{"compound": "Er3Cu4Si4", "space_group": "Immm", "method": "DFT-PBE", "volume of the conventional unit cell [Å³]": 364.5, "number of formula units Z": 2, "volume per atom [Å³]": 16.57}
{"compound": "hexagonal TiMo2C3 (titanium molybdenum carbide)", "space_group": "P-6m2", "method": "SevenNet-l3i5 (machine-learned potential)", "volume of the conventional unit cell (Z = 2) [Å³]": 125.2}
{"compound": "Zn3CdO4", "space_group": "P-43m", "method": "PET-MAD-S 1.6 (machine-learned potential)", "volume of the conventional unit cell [Å³]": 102.2, "number of atoms in the cell": 8}
{"compound": "monoclinic Cu2 In2 O1 S3", "space_group": "Cm", "method": "DFT-HSE06", "volume of the conventional unit cell [Å³]": 324.4, "number of formula units Z": 2, "volume per atom [Å³]": 20.27}
{"compound": "rhombohedral Na3Pt7B2 (sodium platinum boride)", "space_group": "R-3m", "method": "DFT-r2SCAN", "volume of the conventional unit cell (hexagonal axes, 36 atoms) [Å³]": 575.3}
{"compound": "orthorhombic F13 H7 Li6 Mg5 Rb4", "space_group": "Pmmm", "method": "r2SCAN+rVV10", "volume of the conventional unit cell (Z = 1) [Å³]": 394.4, "volume per atom [Å³]": 11.27}
{"compound": "α-TeO2", "space_group": "P4_12_12", "method": "DFT-r2SCAN", "volume of the conventional unit cell [Å³]": 180.8, "number of atoms in the cell": 12}
{"compound": "monoclinic Ge3 S1 Se1 Te1", "space_group": "Cm", "method": "PET-OMAD-S (machine-learned potential)", "volume of the conventional unit cell (Z = 2) [Å³]": 271.9, "volume per atom [Å³]": 22.66}
{"compound": "tetragonal As4 Fe1 O1 Y4", "space_group": "I4mm", "method": "r2SCAN+rVV10", "volume of the conventional unit cell (160 atoms) [Å³]": 3395}
{"compound": "tetragonal Mn-Fe-Al compound Mn2Fe5Al", "space_group": "I4/mmm", "method": "DFT-r2SCAN", "volume of the conventional unit cell (Z = 2) [Å³]": 199.0}
{"compound": "tetragonal Mo4CdSnB4 (molybdenum cadmium tin boride)", "space_group": "I-42m", "method": "DFT-r2SCAN", "volume of the conventional unit cell [Å³]": 523.2, "number of formula units Z": 4, "volume per atom [Å³]": 13.08}
{"compound": "Y2Hf3ZrRh6", "space_group": "I4mm", "method": "DFT-PBEsol", "volume of the conventional unit cell [Å³]": 431.3, "number of atoms in the cell": 24, "volume per atom [Å³]": 17.97}
{"compound": "tetragonal Ca2Rh5SnSi2 (calcium rhodium tin silicide)", "space_group": "P4/mbm", "method": "DFT-r2SCAN", "volume of the conventional unit cell (Z = 2) [Å³]": 330.2}
{"compound": "orthorhombic C2 Si1 Ti4", "space_group": "Cmcm", "method": "r2SCAN+rVV10", "volume of the conventional unit cell [Å³]": 353.6, "number of atoms in the cell": 28}
{"compound": "monoclinic H3 Li1 O6 Se2", "space_group": "Pc", "method": "BEEF-vdW", "volume of the conventional unit cell [Å³]": 296.2, "number of atoms in the cell": 24}
{"compound": "cubic TiPtSi (titanium platinum silicide)", "space_group": "F-43m", "method": "DFT-PBE", "volume of the conventional unit cell (12 atoms) [Å³]": 205.6}
{"compound": "rock salt KF", "method": "DFT-PBEsol", "volume of the conventional unit cell (8 atoms) [Å³]": 149.6}
{"compound": "rhombohedral Sb1 Se1 Te1 Y1", "space_group": "R3m", "method": "DFT (LDA)", "volume of the conventional unit cell (hexagonal axes, Z = 3) [Å³]": 336.3}
{"compound": "Hf5C4O", "space_group": "R-3m", "method": "SevenNet-l3i5 (machine-learned potential)", "volume of the conventional unit cell (hexagonal axes, 30 atoms) [Å³]": 376.3}
{"compound": "monoclinic BaTi2O4 (barium titanium oxide)", "space_group": "C2", "method": "r2SCAN+U", "volume of the conventional unit cell (28 atoms) [Å³]": 476.8}
{"compound": "orthorhombic As1 Ca2 F1", "space_group": "Pmmn", "method": "DFT-r2SCAN", "volume of the conventional unit cell (8 atoms) [Å³]": 178.2, "volume per atom [Å³]": 22.27}
{"compound": "monoclinic K1 Sb1 Se1 Te1", "space_group": "P2_1/m", "method": "vdW-DF-cx", "volume of the conventional unit cell (8 atoms) [Å³]": 261.4, "volume per atom [Å³]": 32.67}
{"compound": "Sc4CoCu3", "space_group": "P4/mmm", "method": "DFT-PBEsol", "volume of the conventional unit cell (Z = 1) [Å³]": 128.3}
{"compound": "triclinic N2 O1 Ti2", "space_group": "P1", "method": "r2SCANh", "volume of the conventional unit cell [Å³]": 416.0, "number of atoms in the cell": 40}